hexagonal germanium monoselenide; r2SCAN+rVV10; Pugh's ratio B/G: 1.50; longitudinal sound velocity: 3.45 km/s; shear sound velocity: 2.05 km/s; vm: 2.27 km/s; Debye temperature (ΘD): 235 K; κ_min: 0.51 W/(m·K)